formula; space group; theory; result
RhSn; P213; the bands' velocities (r2SCAN, with PBEsol's spin-orbit correction); r2SCAN plasma frequency 1.81 eV
As2LaPt8; C2/m, #12; DFT (r2SCAN); "r2SCAN plasma frequency 3.44 eV; line resistivity at 8 nm linewidth and 300 K (square cross-section, r2SCAN) 46.6 μΩ·cm; Ziman resistivity ρe-ph at T = 77 K (r²SCAN) 8.24 μΩ·cm; Drude mean free time of electrons at 300 K from the r2SCAN functional 10.6 fs; relative temperature coefficient of the electron-phonon resistivity, d(ln ρ)/dT, at 300 K 0.345 % per K; ρ_max/ρ_min over crystal directions in r2SCAN 2.76"